Computed values

Formula, Symmetry, Case, Functional, Result
tetragonal AgCrOF4, "P4/n, no. 85", -, r2SCAN, net magnetic moment μ 0.0 μB per atom
rhombohedral Mn2Cu4InSn, "R-3m, no. 166", -, r2SCAN, average atomic basin volume of manganese from Bader analysis 12.5 Å^3; average atomic basin volume of copper from Bader analysis 14.2 Å^3; average atomic basin volume of indium from Bader analysis 17.4 Å^3; average atomic basin volume of tin from Bader analysis 19.2 Å^3
eta-Hf3N2, R-3m, neutral N vacancy, r2SCAN with the RPA's correction, RPA-corrected vacancy formation energy of the most electronegative element 3.87 eV
orthorhombic LaTiS3, "Pnma, no. 62", -, r2SCAN shifted to the HSE06 gap, zero-frequency electronic refractive index 3.36; ion-clamped dielectric constant 11.3; refractive index at 589 nm 3.01; double refraction at long wavelengths 0.600; birefringence Δn at 589 nm 1.963; absorption threshold for vertical transitions at α = 1 μm⁻¹ 1.38 eV